compound	symmetry	theory	remark	result	experiment
InNpO4(OH)2	P-1	hybrid DFT (HSE06)	-	theoretical least direct gap 3.13 eV; theoretical band gap with spin-orbit coupling 2.87 eV; theoretical least direct gap with spin-orbit coupling 2.87 eV	-
Cd2ZnSe2S	Cmc21	hybrid DFT (HSE06)	-	theoretical least direct gap 2.03 eV; theoretical band gap with spin-orbit coupling 1.97 eV	-
HgV4Cl8	C2/m	hybrid DFT (HSE06)	-	theoretical least direct gap 3.26 eV; theoretical band gap with spin-orbit coupling 3.22 eV	-
C17H13ClN2O	P-1	hybrid DFT (HSE06)	-	theoretical least direct gap 3.34 eV; theoretical band gap with spin-orbit coupling 3.23 eV	-
cubic ZrV2O7	Pa-3	hybrid DFT (HSE06)	-	theoretical least direct gap 4.08 eV	optical gap 2.05 eV (ceramic, 298 K, UV-vis absorption)
Bi3Mn2Sb3O14	R-3m	hybrid DFT (HSE06)	-	theoretical least direct gap 2.87 eV; theoretical band gap with spin-orbit coupling 2.29 eV	-
AgInTe2	I-42d	HSE06+D3	-	theoretical least direct gap 1.12 eV; theoretical band gap with spin-orbit coupling 0.88 eV; density 6.14 g/cm³; energy above competing phases -11 meV/atom	smallest direct gap 1.12 eV (300 K, absorption), band gap 0.96 eV (chalcopyrite), density 6.12 g/cm³ (chalcopyrite, X-ray)
KAg2NbSe4	Ama2	hybrid DFT (HSE06)	-	theoretical least direct gap 2.16 eV	-
K4CrO5	I4	hybrid DFT (HSE06)	-	theoretical least direct gap 2.73 eV; theoretical band gap with spin-orbit coupling 2.71 eV	-
KSr2BiF8	I4/mmm	hybrid DFT (HSE06)	-	theoretical least direct gap 7.14 eV; theoretical band gap with spin-orbit coupling 5.85 eV; theoretical least direct gap with spin-orbit coupling 5.98 eV	-
HoTmAg2Te4	Cmm2	hybrid DFT (HSE06)	4f levels left out	theoretical least direct gap 1.44 eV; theoretical band gap with spin-orbit coupling 1.34 eV; theoretical least direct gap with spin-orbit coupling 1.37 eV	-
CrAmO3	Pnma	hybrid DFT (HSE06)	-	theoretical least direct gap 2.81 eV	-